DFT results

Q: What does r²SCAN give for Mg5Rh4Pd (P4/mmm)?
A: The cell volume V (10 atoms) is 148.9 Å³ and the volume per atom is 14.89 Å³.

Q: What does GGA-PBEsol give for tetragonal YPt2GaGe (P4/nmm)?
A: The conventional cell volume (Z = 2) is 180.3 Å³.

Q: What does Hartree-Fock give for K2InLiTeSe (I212121) (remark: doubtful: it relaxed to a cell whose proportions differ from the given one's by over 8%)?
A: The volume of the unit cell (Z = 4) is 910.2 Å³ and the volume per atom is 37.93 Å³.

Task: estimate the PET-OMAD-S (machine-learned potential) result for trigonal HfNb2Zr3C3N3 (P31m).
Answer: conventional cell volume 139.1 Å³, number of formula units Z 1 and volume per atom 11.60 Å³

Task: estimate the r2SCAN+rVV10 result for rhombohedral bismuth sulfide (R-3m).
Answer: unit cell volume (hexagonal axes) 392.6 Å³ and number of atoms in the cell 15

Task: estimate the PET-OMat-S (machine-learned potential) result for tetragonal Rh5Zn (P4/mmm).
Answer: unit cell volume (6 atoms) 84.12 Å³ and volume per atom 14.02 Å³

Q: What does PET-OMAD-S (machine-learned potential) give for trigonal NbMo5N3 (P3m1)?
A: The unit cell volume is 107.2 Å³ and the number of atoms in the cell is 9.

Task: estimate the r2SCAN+rVV10 result for orthorhombic Bi2RuO5 (Pnma).
Answer: unit cell volume 489.6 Å³, number of formula units Z 4 and volume per atom 15.30 Å³

Q: What does r²SCAN give for hexagonal RaHfS3 (P63/mmc)?
A: The unit cell volume is 263.9 Å³, the number of formula units Z is 2 and the volume per atom is 26.39 Å³.

Q: What does r2SCAN+rVV10 give for orthorhombic PbBiTe2Br (Pnma)?
A: The unit cell volume (Z = 4) is 677.6 Å³.

Task: estimate the bond-order (force field) result for Cd2TeSe (P-4m2).
Answer: unit cell volume 122.5 Å³, number of formula units Z 1 and volume per atom 30.63 Å³

Q: What does r²SCAN give for hexagonal potassium bismuthide (P63/mmc)?
A: The unit-cell volume is 361.7 Å³, the number of formula units Z is 2 and the volume per atom is 45.21 Å³.

Task: estimate the r²SCAN result for rhombohedral Ba2PbTiO6 (R-3m).
Answer: cell volume V (hexagonal axes) 849.0 Å³ and number of atoms in the cell 60

Task: estimate the LDA result for orthorhombic Ru2AsS (Pmm2).
Answer: unit cell volume (Z = 1) 58.48 Å³ and volume per atom 14.62 Å³

Task: estimate the HSEsol result for cubic strontium hydride (Fm-3m).
Answer: unit cell volume 195.1 Å³, number of atoms in the cell 12 and volume per atom 16.26 Å³

Q: What does PET-OMat-S (machine-learned potential) give for tetragonal LiMgAs (P4/nmm)?
A: The unit-cell volume (Z = 2) is 105.7 Å³.

Q: What does r²SCAN give for monoclinic Ta4BeB7 (C2)?
A: The cell volume V (Z = 2) is 222.5 Å³ and the volume per atom is 9.270 Å³.

Task: estimate the PET-OMat-S (machine-learned potential) result for Y4HfZr3O14 (R-3m).
Answer: unit cell volume (hexagonal axes) 877.7 Å³ and number of formula units Z 3

Q: What does PET-OMat-S (machine-learned potential) give for LaNiBN (P4/nmm)?
A: The volume of the conventional unit cell (8 atoms) is 104.4 Å³ and the volume per atom is 13.05 Å³.

Task: estimate the HSE06 result for double perovskite Ba2ScNbO6.
Answer: unit cell volume (40 atoms) 554.0 Å³ and volume per atom 13.85 Å³

Task: estimate the vdW-DF-cx result for AlGeSe (R-3m).
Answer: conventional cell volume (hexagonal axes) 436.3 Å³ and number of atoms in the cell 18

Q: What does r²SCAN give for cubic Fe3Pd (Pm-3n)?
A: The volume of the conventional unit cell is 104.5 Å³, the number of atoms in the cell is 8 and the volume per atom is 13.06 Å³.

Task: estimate the r2SCAN+rVV10 result for cubic Fr2LiEuI6 (Fm-3m).
Answer: volume of the conventional unit cell (Z = 4) 1725 Å³

Q: What does PET-MAD-S 1.6 (machine-learned potential) give for monoclinic In2Al6As5N3 (Pm)?
A: The unit-cell volume is 293.0 Å³, the number of formula units Z is 1 and the volume per atom is 18.31 Å³.